{"formula": "Y3Sb2Te", "sg": "Immm", "xc": "r2SCAN+rVV10, with independent particles", "film's extinction coefficient k at 193 nm": 1.97, "film's refractive index n at 193 nm": 1.72}
{"formula": "Sc₆Mg₃O", "sg": "No. 166", "xc": "r2SCAN, with independent particles", "film's extinction coefficient k at 193 nm": 1.79, "film's refractive index n at 193 nm": 0.99}
{"formula": "Ba₄CaTiNb₂O₁₂", "sg": "No. 160", "xc": "r2SCAN with the gap of HSE06, with independent particles", "film's extinction coefficient k at 193 nm": 1.39, "film's refractive index n at 193 nm": 2.23}